First-principles data

At the DFT (r2SCAN) level, Al5P2As2Sb (No. 44) shows a cell volume (20 atoms) of 461.4 Å³.
At the PET-OMat-S (machine-learned potential) level, HfNb2CN2 (No. 71) shows a volume of the conventional unit cell (Z = 2) of 137.7 Å³.